{"compound": "SnPt3SSe7", "space_group": "Pm", "method": "r2SCAN+D3(BJ)-ATM", "remark": "doubtful: it relaxed to a cell whose proportions differ from the given one's by over 8%", "conventional cell volume (Z = 1) [Å³]": 272.8}
{"compound": "Fr2FeTe2", "space_group": "Ibam", "method": "r2SCAN+rVV10", "cell volume V [Å³]": 858.4, "number of atoms in the cell": 20, "volume per atom [Å³]": 42.92}
{"compound": "InTeCl", "space_group": "#186", "method": "PET-MAD-S 1.6+D3(BJ) (machine-learned potential)", "unit cell volume (6 atoms) [Å³]": 182.0}
{"compound": "NbCo2Zn", "space_group": "#225", "method": "r2SCAN+rVV10", "cell volume V [Å³]": 205.8, "number of atoms in the cell": 16}
{"compound": "CsAsF4", "space_group": "#4", "method": "r2SCAN meta-GGA", "unit cell volume (Z = 2) [Å³]": 241.7}
{"compound": "FePdSi4", "space_group": "#166", "method": "DFT (PBEsol)", "volume of the unit cell (hexagonal axes) [Å³]": 254.9, "number of atoms in the cell": 18}
{"compound": "TiS2", "space_group": "#186", "method": "rVV10", "unit cell volume (6 atoms) [Å³]": 119.5, "volume per atom [Å³]": 19.92}
{"compound": "Si2GeSn", "space_group": "#160", "method": "DFT (PBEsol)", "cell volume V (hexagonal axes) [Å³]": 289.9, "number of atoms in the cell": 12}
{"compound": "Mg2Cu3Si", "space_group": "#194", "method": "r2SCAN meta-GGA", "cell volume [Å³]": 167.8, "number of atoms in the cell": 12}
{"compound": "AlCu", "space_group": "#166", "method": "DFT (PBEsol)", "volume of the unit cell (hexagonal axes, 6 atoms) [Å³]": 79.94}
{"compound": "AlGaCl6", "space_group": "#5", "method": "PET-OMat-S+D3(BJ) (machine-learned potential)", "unit-cell volume [Å³]": 365.2, "number of formula units Z": 2, "volume per atom [Å³]": 22.83}
{"compound": "Ta2V3", "space_group": "#69", "method": "DFT (PBEsol)", "cell volume [Å³]": 298.6, "number of formula units Z": 4, "volume per atom [Å³]": 14.93}
{"compound": "AlIn3N2PAs", "space_group": "#1", "method": "r2SCANh", "volume of the unit cell (Z = 1) [Å³]": 150.6, "volume per atom [Å³]": 18.82}
{"compound": "LaAuSb", "space_group": "#194", "method": "PET-MAD-S 1.6 (machine-learned potential)", "volume of the conventional unit cell (Z = 4) [Å³]": 323.9, "volume per atom [Å³]": 26.99}
{"compound": "Pb2ZrTiO6", "space_group": "#123", "method": "DFT (PBE)", "unit cell volume [Å³]": 135.7, "number of atoms in the cell": 10}
{"compound": "TiVSi", "space_group": "#129", "method": "DFT (PBEsol)", "unit-cell volume (6 atoms) [Å³]": 84.49}
{"compound": "RuMo3Si8", "space_group": "#65", "method": "PET-OMat-S (machine-learned potential)", "unit-cell volume (24 atoms) [Å³]": 367.3, "volume per atom [Å³]": 15.30}
{"compound": "V3Fe", "space_group": "#223", "method": "r2SCAN meta-GGA", "conventional cell volume [Å³]": 98.27, "number of formula units Z": 2}
{"compound": "Y4AsP2Se", "space_group": "#10", "method": "rev-vdW-DF2", "cell volume (8 atoms) [Å³]": 186.4}
{"compound": "ZnGePAs", "space_group": "#9", "method": "CAM-B3LYP", "conventional cell volume (Z = 4) [Å³]": 342.4}
{"compound": "WCu4", "space_group": "#139", "method": "DFT (PBEsol)", "unit-cell volume (10 atoms) [Å³]": 122.8}
{"compound": "Sr2LaAu3", "space_group": "Cmmm", "method": "r2SCAN meta-GGA", "unit cell volume (Z = 2) [Å³]": 327.2, "volume per atom [Å³]": 27.27}
{"compound": "Zn6S2Se3Te", "space_group": "#6", "method": "PET-MAD-S 1.6 (machine-learned potential)", "unit-cell volume [Å³]": 270.6, "number of atoms in the cell": 12, "volume per atom [Å³]": 22.55}
{"compound": "TiAl", "space_group": "Pnma", "method": "r2SCAN meta-GGA", "unit cell volume [Å³]": 128.4, "number of atoms in the cell": 8}